{"compound": "C9H17B9FeO2", "space_group": "P-1, No. 2", "method": "r2SCAN+rVV10", "2p orbital population per C atom (occupied states)": 2.7, "centre of gravity of the occupied C 2p states with respect to the top of the valence band [eV]": -5.38, "2p orbital population per O atom (occupied states)": 4.4, "centre of gravity of the occupied O 2p states with respect to the top of the valence band [eV]": -6.55}
{"compound": "SnCs2Br2Cl2", "space_group": "I4/mmm, No. 139", "method": "r2SCAN+rVV10", "5p orbital population per Cs atom (occupied states)": 6.0, "centre of gravity of the occupied Cs 5p states with respect to the top of the valence band [eV]": -8.74, "5s orbital population per Sn atom (occupied states)": 1.9, "centre of gravity of the occupied Sn 5s states with respect to the top of the valence band [eV]": -5.69, "5p orbital population per Sn atom (occupied states)": 1.5, "4p orbital population per Br atom (occupied states)": 5.6}
{"compound": "LiCuPdF6", "space_group": "Pc", "method": "r2SCAN+U", "3d orbital population per Cu atom (occupied states)": 9.1, "centre of gravity of the occupied Cu 3d states with respect to the top of the valence band [eV]": -3.42, "4d orbital population per Pd atom (occupied states)": 7.9, "centre of gravity of the occupied Pd 4d states with respect to the top of the valence band [eV]": -2.82, "2p orbital population per F atom (occupied states)": 5.6, "centre of gravity of the occupied F 2p states with respect to the top of the valence band [eV]": -3.76}
{"compound": "Al2BiS4", "space_group": "P4/nnc, No. 126", "method": "DFT (r2SCAN)", "6s orbital population per Bi atom (occupied states)": 1.9, "centre of gravity of the occupied Bi 6s states with respect to the top of the valence band [eV]": -9.50, "6p orbital population per Bi atom (occupied states)": 2.4, "3p orbital population per Al atom (occupied states)": 1.6, "3p orbital population per S atom (occupied states)": 4.7, "centre of gravity of the occupied S 3p states with respect to the top of the valence band [eV]": -2.21}
{"compound": "Sn2Au3Ag2", "space_group": "P-1, No. 2", "method": "DFT (r2SCAN)", "4d orbital population per Ag atom (occupied states)": 9.8, "occupied Ag 4d band center relative to the Fermi level [eV]": -4.88, "5d orbital population per Au atom (occupied states)": 9.7, "occupied Au 5d band center relative to the Fermi level [eV]": -4.69, "5s orbital population per Sn atom (occupied states)": 1.7, "occupied Sn 5s band center relative to the Fermi level [eV]": -7.36}
{"compound": "Pd6PtCu5", "space_group": "P2/m", "method": "DFT (r2SCAN)", "4d orbital population per Pd atom (occupied states)": 9.4, "occupied Pd 4d band center relative to the Fermi level [eV]": -2.68, "5d orbital population per Pt atom (occupied states)": 9.0, "occupied Pt 5d band center relative to the Fermi level [eV]": -3.14, "3d orbital population per Cu atom (occupied states)": 9.8, "occupied Cu 3d band center relative to the Fermi level [eV]": -2.17}
{"compound": "Y4InSnN2", "space_group": "P-6m2", "method": "DFT (r2SCAN)", "5s orbital population per Sn atom (occupied states)": 1.5, "occupied Sn 5s band center relative to the Fermi level [eV]": -7.23, "5p orbital population per Sn atom (occupied states)": 2.8, "occupied Sn 5p band center relative to the Fermi level [eV]": -2.24, "2p orbital population per N atom (occupied states)": 4.1, "occupied N 2p band center relative to the Fermi level [eV]": -3.69}
{"compound": "C12H8Ag3N3O7", "space_group": "P-1, No. 2", "method": "r2SCAN+rVV10", "4d orbital population per Ag atom (occupied states)": 9.8, "centre of gravity of the occupied Ag 4d states with respect to the top of the valence band [eV]": -2.37, "2p orbital population per C atom (occupied states)": 2.5, "centre of gravity of the occupied C 2p states with respect to the top of the valence band [eV]": -5.62, "2p orbital population per O atom (occupied states)": 4.6, "centre of gravity of the occupied O 2p states with respect to the top of the valence band [eV]": -4.10}
{"compound": "lutetium pyrogermanate", "space_group": "P-1, No. 2", "method": "DFT (r2SCAN)", "4p orbital population per Ge atom (occupied states)": 1.0, "centre of gravity of the occupied Ge 4p states with respect to the top of the valence band [eV]": -4.05, "2p orbital population per O atom (occupied states)": 5.0, "centre of gravity of the occupied O 2p states with respect to the top of the valence band [eV]": -2.35}
{"compound": "Al2Th2Se", "space_group": "R-3m, No. 166", "method": "r2SCAN+rVV10", "6d orbital population per Th atom (occupied states)": 2.9, "occupied Th 6d band center relative to the Fermi level [eV]": -2.62, "5f orbital population per Th atom (occupied states)": 0.4, "occupied Th 5f band center relative to the Fermi level [eV]": -1.78, "3p orbital population per Al atom (occupied states)": 2.2, "occupied Al 3p band center relative to the Fermi level [eV]": -2.72}
{"compound": "AlCuLu", "space_group": "P-62m, No. 189", "method": "DFT (r2SCAN)", "3p orbital population per Al atom (occupied states)": 2.5, "occupied Al 3p band center relative to the Fermi level [eV]": -2.77}
{"compound": "rubidium titanyl arsenate", "space_group": "Pna2_1, No. 33", "method": "DFT (r2SCAN)", "4p orbital population per Rb atom (occupied states)": 6.0, "centre of gravity of the occupied Rb 4p states with respect to the top of the valence band [eV]": -8.20, "3d orbital population per Ti atom (occupied states)": 1.9, "centre of gravity of the occupied Ti 3d states with respect to the top of the valence band [eV]": -2.67, "4s orbital population per As atom (occupied states)": 0.5, "centre of gravity of the occupied As 4s states with respect to the top of the valence band [eV]": -8.10}
{"compound": "GaNi2Y4Ge4", "space_group": "C2/m, No. 12", "method": "DFT (r2SCAN)", "4p orbital population per Ga atom (occupied states)": 2.1, "occupied Ga 4p band center relative to the Fermi level [eV]": -2.66, "4s orbital population per Ge atom (occupied states)": 1.3, "occupied Ge 4s band center relative to the Fermi level [eV]": -8.96, "4p orbital population per Ge atom (occupied states)": 3.1, "occupied Ge 4p band center relative to the Fermi level [eV]": -2.93}
{"compound": "K2MnCl6", "space_group": "Fm-3m", "method": "r2SCAN+U", "3p orbital population per K atom (occupied states)": 6.0, "centre of gravity of the occupied K 3p states with respect to the top of the valence band [eV]": -11.58, "3d orbital population per Mn atom (occupied states)": 5.0, "centre of gravity of the occupied Mn 3d states with respect to the top of the valence band [eV]": -3.87, "3p orbital population per Cl atom (occupied states)": 5.5, "centre of gravity of the occupied Cl 3p states with respect to the top of the valence band [eV]": -1.60}
{"compound": "LiScCr2O8", "space_group": "I-4m2", "method": "DFT (r2SCAN)", "3d orbital population per Sc atom (occupied states)": 1.1, "centre of gravity of the occupied Sc 3d states with respect to the top of the valence band [eV]": -2.91, "3d orbital population per Cr atom (occupied states)": 3.9, "centre of gravity of the occupied Cr 3d states with respect to the top of the valence band [eV]": -3.92, "2p orbital population per O atom (occupied states)": 4.7, "centre of gravity of the occupied O 2p states with respect to the top of the valence band [eV]": -2.31}
{"compound": "CrTi3P6O24", "space_group": "R3, No. 146", "method": "DFT (r2SCAN)", "2p orbital population per O atom (occupied states)": 4.9, "centre of gravity of the occupied O 2p states with respect to the top of the valence band [eV]": -2.94}
{"compound": "C13H15NO4S", "space_group": "P2_1, No. 4", "method": "r2SCAN+rVV10", "2p orbital population per N atom (occupied states)": 3.7, "centre of gravity of the occupied N 2p states with respect to the top of the valence band [eV]": -6.22, "3p orbital population per S atom (occupied states)": 4.4, "centre of gravity of the occupied S 3p states with respect to the top of the valence band [eV]": -1.34}
{"compound": "Ga3PtSc2YGe2", "space_group": "Amm2, No. 38", "method": "DFT (r2SCAN)", "4d orbital population per Y atom (occupied states)": 2.2, "occupied Y 4d band center relative to the Fermi level [eV]": -3.14, "3d orbital population per Sc atom (occupied states)": 1.8, "occupied Sc 3d band center relative to the Fermi level [eV]": -2.39, "5d orbital population per Pt atom (occupied states)": 8.9, "occupied Pt 5d band center relative to the Fermi level [eV]": -4.48}
{"compound": "Nb4Ta2C3S3", "space_group": "C2/c, No. 15", "method": "DFT (r2SCAN)", "5d orbital population per Ta atom (occupied states)": 3.8, "occupied Ta 5d band center relative to the Fermi level [eV]": -4.63, "4d orbital population per Nb atom (occupied states)": 4.1, "occupied Nb 4d band center relative to the Fermi level [eV]": -4.11, "2p orbital population per C atom (occupied states)": 3.2, "occupied C 2p band center relative to the Fermi level [eV]": -5.19}
{"compound": "VBr3", "space_group": "P-1", "method": "r2SCAN+U+rVV10", "3d orbital population per V atom (occupied states)": 3.5, "centre of gravity of the occupied V 3d states with respect to the top of the valence band [eV]": -1.89, "4p orbital population per Br atom (occupied states)": 5.4, "centre of gravity of the occupied Br 4p states with respect to the top of the valence band [eV]": -2.44}
{"compound": "ZnPtYLa", "space_group": "Amm2, No. 38", "method": "DFT (r2SCAN)", "5d orbital population per La atom (occupied states)": 2.5, "occupied La 5d band center relative to the Fermi level [eV]": -2.03, "4f orbital population per La atom (occupied states)": 0.2, "occupied La 4f band center relative to the Fermi level [eV]": -1.77, "4d orbital population per Y atom (occupied states)": 2.0, "occupied Y 4d band center relative to the Fermi level [eV]": -1.99}
{"compound": "YScGaAl", "space_group": "F-43m", "method": "DFT (r2SCAN)", "4p orbital population per Ga atom (occupied states)": 2.3, "occupied Ga 4p band center relative to the Fermi level [eV]": -2.58, "3p orbital population per Al atom (occupied states)": 2.2, "occupied Al 3p band center relative to the Fermi level [eV]": -2.38}
{"compound": "BaMn2As2", "space_group": "I4/mmm", "method": "DFT (r2SCAN)", "4p orbital population per As atom (occupied states)": 4.6, "centre of gravity of the occupied As 4p states with respect to the top of the valence band [eV]": -2.71}
{"compound": "AgBi(SeO4)2", "space_group": "I-4", "method": "DFT (r2SCAN)", "4d orbital population per Ag atom (occupied states)": 9.9, "centre of gravity of the occupied Ag 4d states with respect to the top of the valence band [eV]": -0.81, "6s orbital population per Bi atom (occupied states)": 1.9, "centre of gravity of the occupied Bi 6s states with respect to the top of the valence band [eV]": -9.30, "6p orbital population per Bi atom (occupied states)": 1.2, "centre of gravity of the occupied Bi 6p states with respect to the top of the valence band [eV]": -5.50}